DFT results

We ran r2SCAN+SOC on a neutral In vacancy (next to 2 N) in In2Ga2N3As [Cm] (32-atom cell, from the pure elements) (remark: doubtful: it includes the strain energy of another functional's geometry) and found that its formation energy is 0.6 eV.

When SrPtPb intermetallic [P2_13] (biaxially strained by +1.5% in the (001) plane) is calculated with PBEsol, the calculated band gap is 0.0 eV.

When K2SrCdSb2 (potassium strontium cadmium antimonide) [Pmc2_1] is calculated with r2SCAN + SOC (remark: The undoped crystal's own electrons and holes change the coefficient by 10 μV/K or more up to 10¹⁸ per cm³ at 600 K and up to 10¹⁹ at 900 K, and the second set's often at heavier doping and lower temperature too. Those values hang on the gap, and on giving electrons and holes the same relaxation time. r2SCAN usually makes a gap too narrow. HSE06 gives these bands a gap of 0.73 eV), the undoped conductivity over relaxation time (c, 300 K) is 1.4e-05 ×10¹⁸ per Ω m s, the undoped conductivity over relaxation time (c, 600 K) is 0.010 ×10¹⁸ per Ω m s and the undoped conductivity over relaxation time (c, 900 K) is 0.11 ×10¹⁸ per Ω m s.

We ran the study of adsorption in HSE06 (starting from r2SCAN+rVV10's structures) on a (100)-oriented surface of BaAg2GeS4 [I-42m] (slab: large) and found that its adsorption energy of H by HSE06 is 1.14 eV.

We ran r2SCAN on BaIrPdAs2 (barium iridium palladium arsenide) [I-4m2] and found that its volume is 22 Å³/atom.

When LaPtCu4 intermetallic [F-43m] is calculated with rev-vdW-DF2, the density of states within about 0.4 eV of the Fermi level is 0.449 states/eV per atom.

We ran r2SCAN on ordered Ba0.5Ca1.5Ge [Pmc2_1] and found that its mean Bader basin volume (Ba) is 31.0 Å³, its mean Bader basin volume (Ca) is 17.0 Å³ and its mean Bader basin volume (Ge) is 51.5 Å³.

When a Pb dopant on a Hf site (Pb_Hf) in melt-quenched amorphous Hf16.67Si16.67O66.67 is calculated with HSE06 (remark: this method missed its lab check; a learned potential made the glass), the standard deviation over sites of the vertical level above valence band (charge 0 to -1) is 0.36 eV, the standard deviation over sites of the vertical level above valence band (charge -1 to 0) is 0.33 eV, the standard deviation over sites of the vertical level above valence band (charge -1 to -2) is 0.20 eV and the standard deviation over sites of the vertical level above valence band (charge -2 to -1) is 0.32 eV.

When MgGeSbAsO8 [Cm] is calculated with optB88-vdW, the formation energy is -1.7 eV/atom.

When BaPd2P2 (barium palladium phosphide) [P4/mmm] is calculated with r2SCAN, the colour CIELAB (L*) is 63, the colour CIELAB (a*) is 0.00, the colour CIELAB (b*) is -1 and the colour CIELAB (C*) is 1.

We ran r2SCAN on SrRuRhB2 (strontium ruthenium rhodium boride) [I-4m2] and found that its quadrupole coupling size (Ru) is 143 MHz, its highest NQR line (Ru) is 42.8 MHz, its field gradient Vzz (Rh) is 11.4 ×10²¹ V/m², its field gradient's asymmetry (Rh) is 0.00, its field gradient Vzz (B) is 1.60 ×10²¹ V/m² and its field gradient's asymmetry (B) is 0.23.

When CsMgAt3 [P6_3/mmc] is calculated with r2SCAN+rVV10, the mean Bader charge (Cs) is 0.83 e, the mean Bader charge (Mg) is 1.65 e and the mean Bader charge (At) is -0.83 e.

We ran r2SCAN on Cu3SnSeS3 [Cm] and found that its formation energy is -0.4 eV/atom.

When W5Nb3 intermetallic [P-4m2] is calculated with mBEEF (remark: doubtful), the density of states within about 0.2 eV of the Fermi level is 0.785 states/eV per atom.

When Mg14HfSb (magnesium hafnium antimonide) [Amm2] is calculated with r2SCAN, the field gradient Vzz (Hf) is 9.45 ×10²¹ V/m², the field gradient's asymmetry (Hf) is 0.24, the quadrupole coupling size (Hf) is 770 MHz, the highest NQR line (Hf) is 164 MHz, the field gradient Vzz (Sb) is -13.6 ×10²¹ V/m² and the field gradient's asymmetry (Sb) is 0.67.

When Sc4PSe3 [I4/mmm] (in the Sc4AsSe3 lattice) is calculated with HSE12s+SOC, the calculated band gap is 0.0 eV.